Ca2MgRuO6 [No. 12], 99Ru Mössbauer resonance | r2SCAN meta-GGA | isomer shift against Ru metal (Ru): 0.34 mm/s | quadrupole coupling (Ru): -0.22 mm/s | field gradient Vzz (Ru): -2.80 ×10²¹ V/m² | field gradient's asymmetry (Ru): 0.23
Fe2Ru4GaAl [P4/mmm], 99Ru Mössbauer spectrum | r2SCAN meta-GGA | isomer shift against Ru metal (Ru): -0.34 mm/s
RuO2F2 [No. 92], 99Ru Mössbauer resonance | r2SCAN meta-GGA | isomer shift against Ru metal (Ru): 0.33 mm/s | quadrupole coupling (Ru): -0.17 mm/s | field gradient Vzz (Ru): -2.19 ×10²¹ V/m² | field gradient's asymmetry (Ru): 0.61
Hf3Ru3GeSi2 [No. 189], 99Ru Mössbauer resonance | r2SCAN meta-GGA | isomer shift against Ru metal (Ru): -0.27 mm/s | quadrupole coupling (Ru): 0.30 mm/s | field gradient Vzz (Ru): 3.82 ×10²¹ V/m² | field gradient's asymmetry (Ru): 0.16
Ba2PrRuO6 [Fm-3m], 99Ru Mössbauer spectrum | r2SCAN meta-GGA | isomer shift against Ru metal (Ru): 0.11 mm/s | quadrupole coupling (Ru): 0.00 mm/s | field gradient Vzz (Ru): 0.029 ×10²¹ V/m² | field gradient's asymmetry (Ru): 0.00
Ce2RuZn4 [P4/nmm], 99Ru Mössbauer spectrum | r2SCAN meta-GGA | isomer shift against Ru metal (Ru): -0.40 mm/s | quadrupole coupling (Ru): 1.66 mm/s | field gradient Vzz (Ru): 21.4 ×10²¹ V/m² | field gradient's asymmetry (Ru): 0.01
RuO4 (ruthenium tetroxide) [No. 15], 99Ru Mössbauer resonance | r²SCAN+rVV10 | isomer shift against Ru metal (Ru): 1.07 mm/s | quadrupole coupling (Ru): -0.02 mm/s | field gradient Vzz (Ru): -0.25 ×10²¹ V/m² | field gradient's asymmetry (Ru): 0.67
NbCoRuAl [F-43m], 99Ru Mössbauer spectrum | r2SCAN meta-GGA | isomer shift against Ru metal (Ru): -0.04 mm/s | quadrupole coupling (Ru): -0.04 mm/s | field gradient Vzz (Ru): -0.56 ×10²¹ V/m² | field gradient's asymmetry (Ru): 0.00
PuMnRuSi2 [I-4m2], 99Ru Mössbauer spectrum | r2SCAN meta-GGA | isomer shift against Ru metal (Ru): -0.25 mm/s | quadrupole coupling (Ru): 0.17 mm/s | field gradient Vzz (Ru): 2.21 ×10²¹ V/m² | field gradient's asymmetry (Ru): 0.14
Li3RuO4 [P2/c], 99Ru Mössbauer spectrum | r2SCAN meta-GGA | isomer shift against Ru metal (Ru): 0.06 mm/s | quadrupole coupling (Ru): 0.10 mm/s | field gradient Vzz (Ru): 1.35 ×10²¹ V/m² | field gradient's asymmetry (Ru): 0.45
RuIr2 [I4/mmm], 99Ru Mössbauer spectrum | r2SCAN meta-GGA | isomer shift against Ru metal (Ru): -0.10 mm/s | quadrupole coupling (Ru): -0.09 mm/s | field gradient Vzz (Ru): -1.20 ×10²¹ V/m² | field gradient's asymmetry (Ru): 0.00
Sr2RuRhSi2 [P-4m2], 99Ru Mössbauer spectrum | r2SCAN meta-GGA | isomer shift against Ru metal (Ru): -0.33 mm/s | quadrupole coupling (Ru): 0.36 mm/s | field gradient Vzz (Ru): 4.62 ×10²¹ V/m² | field gradient's asymmetry (Ru): 0.00